Simulation summary

With r2SCAN + spin-orbit coupling, we obtain for holes in W2Se3S (P-6m2) (remark: The undoped crystal's own electrons and holes change the coefficient by 10 μV/K or more up to 10¹⁸ per cm³ at 600 K and up to 10¹⁹ at 900 K, and the second set's often at heavier doping and lower temperature too. Those values, of which some even have their sign reversed, hang on the gap, and on giving electrons and holes the same relaxation time. r2SCAN usually makes a gap too narrow. HSE06 gives these bands a gap of 0.77 eV) a Seebeck coefficient at 900 K (doping 1e+19 per cm³) of 306 μV/K, a Seebeck coefficient at 900 K (doping 1e+20 per cm³) of 268 μV/K and a Seebeck coefficient at 900 K (doping 1e+21 per cm³) of 97 μV/K.
Calculations on holes in Dy3AlC (Pm-3m) with r2SCAN + spin-orbit coupling (remark: The undoped crystal's own electrons and holes change the coefficient by 10 μV/K or more up to 10²⁰ per cm³ at 300 K, up to 10²¹ at 600 K and up to 10²¹ at 900 K, and the second set's often at heavier doping and lower temperature too. Those values, of which some even have their sign reversed, hang on the overlap, and on giving electrons and holes the same relaxation time. r2SCAN can close a real gap. In the DFT code and without spin-orbit coupling, HSE06 gives these bands no gap) yield a Seebeck coefficient at 900 K (doping 1e+18 per cm³) of -18 μV/K, a Seebeck coefficient at 900 K (doping 1e+19 per cm³) of -16 μV/K, a Seebeck coefficient at 900 K (doping 1e+20 per cm³) of -2 μV/K and a Seebeck coefficient at 900 K (doping 1e+21 per cm³) of 92 μV/K.
With HSE06 + spin-orbit coupling, we obtain for holes in the valence band of GaLaSr2O5 (Fmmm) a Seebeck coefficient at 900 K (doping 1e+18 per cm³) of 762 μV/K, a Seebeck coefficient at 900 K (doping 1e+19 per cm³) of 564 μV/K, a Seebeck coefficient at 900 K (doping 1e+20 per cm³) of 367 μV/K and a Seebeck coefficient at 900 K (doping 1e+21 per cm³) of 184 μV/K.
With r2SCAN + spin-orbit coupling, we obtain for holes in the valence band of BaHfB2O6 (R-3c) a Seebeck coefficient at 900 K (doping 1e+18 per cm³) of 786 μV/K, a Seebeck coefficient at 900 K (doping 1e+19 per cm³) of 588 μV/K, a Seebeck coefficient at 900 K (doping 1e+20 per cm³) of 390 μV/K and a Seebeck coefficient at 900 K (doping 1e+21 per cm³) of 196 μV/K.
Calculations on holes in the valence band of Ta2Sr3O8 (C2/c) with HSE06 + spin-orbit coupling (remark: The holes are so heavy that they may hop rather than move in bands, which the calculation assumes) yield a Seebeck coefficient at 900 K (doping 1e+18 per cm³) of 822 μV/K, a Seebeck coefficient at 900 K (doping 1e+19 per cm³) of 624 μV/K, a Seebeck coefficient at 900 K (doping 1e+20 per cm³) of 426 μV/K and a Seebeck coefficient at 900 K (doping 1e+21 per cm³) of 226 μV/K.
With HSE06 + spin-orbit coupling, we obtain for electrons in high-pressure clinoenstatite (MgSiO3) (C2/c) a Seebeck coefficient at 900 K (doping 1e+18 per cm³) of -524 μV/K, a Seebeck coefficient at 900 K (doping 1e+19 per cm³) of -328 μV/K and a Seebeck coefficient at 900 K (doping 1e+20 per cm³) of -148 μV/K.
With r2SCAN + spin-orbit coupling, we obtain for electrons as charge carriers in CaSb2O4 (C2/m) a Seebeck coefficient at 900 K (doping 1e+18 per cm³) of -751 μV/K, a Seebeck coefficient at 900 K (doping 1e+19 per cm³) of -553 μV/K, a Seebeck coefficient at 900 K (doping 1e+20 per cm³) of -357 μV/K and a Seebeck coefficient at 900 K (doping 1e+21 per cm³) of -179 μV/K.
Calculations on holes in InGaN2 (I-42d) with HSE06 + spin-orbit coupling yield a Seebeck coefficient at 900 K (doping 1e+18 per cm³) of 764 μV/K, a Seebeck coefficient at 900 K (doping 1e+19 per cm³) of 566 μV/K, a Seebeck coefficient at 900 K (doping 1e+20 per cm³) of 369 μV/K and a Seebeck coefficient at 900 K (doping 1e+21 per cm³) of 183 μV/K.
Calculations on electrons as charge carriers in ZnSrSbF (P4/nmm) with HSE06 + spin-orbit coupling yield a Seebeck coefficient at 900 K (doping 1e+18 per cm³) of -105 μV/K, a Seebeck coefficient at 900 K (doping 1e+19 per cm³) of -202 μV/K and a Seebeck coefficient at 900 K (doping 1e+20 per cm³) of -108 μV/K.
Calculations on holes in the valence band of K4I2O9 (P6_3/mmc) with HSE06 + spin-orbit coupling (remark: The holes are so heavy that they may hop rather than move in bands, which the calculation assumes) yield a Seebeck coefficient at 900 K (doping 1e+18 per cm³) of 766 μV/K, a Seebeck coefficient at 900 K (doping 1e+19 per cm³) of 567 μV/K, a Seebeck coefficient at 900 K (doping 1e+20 per cm³) of 368 μV/K and a Seebeck coefficient at 900 K (doping 1e+21 per cm³) of 168 μV/K.
With r2SCAN + spin-orbit coupling, we obtain for electrons as charge carriers in beta-Cd3TeO6 a Seebeck coefficient at 900 K (doping 1e+18 per cm³) of -458 μV/K, a Seebeck coefficient at 900 K (doping 1e+19 per cm³) of -264 μV/K and a Seebeck coefficient at 900 K (doping 1e+20 per cm³) of -102 μV/K.
With HSE06 + spin-orbit coupling, we obtain for holes in the valence band of InTeBr (P2_1/c) a Seebeck coefficient at 900 K (doping 1e+18 per cm³) of 634 μV/K, a Seebeck coefficient at 900 K (doping 1e+19 per cm³) of 437 μV/K, a Seebeck coefficient at 900 K (doping 1e+20 per cm³) of 248 μV/K and a Seebeck coefficient at 900 K (doping 1e+21 per cm³) of 103 μV/K.